HSE06+SOC predicts that trigonal S1 Sb2 Sn2 Te4 in P-3m1 has a undoped conductivity over relaxation time (a, 300 K) of 0.053 ×10¹⁸ per Ω m s, a undoped conductivity over relaxation time (a, 600 K) of 0.51 ×10¹⁸ per Ω m s, a undoped conductivity over relaxation time (a, 900 K) of 1.8 ×10¹⁸ per Ω m s, a undoped conductivity over relaxation time (c, 300 K) of 0.014 ×10¹⁸ per Ω m s, a undoped conductivity over relaxation time (c, 600 K) of 0.14 ×10¹⁸ per Ω m s and a undoped conductivity over relaxation time (c, 900 K) of 0.73 ×10¹⁸ per Ω m s.
r²SCAN+rVV10 gives a monoclinic N1 Te3 Y3(11-1) slab in P2_1/c a surface ionization energy of 5.14 eV.